Calculated properties

Task: estimate the DFT-PBEsol result for AlZnPd3Ca (P2/m).
Answer: calculated band gap 0.0 eV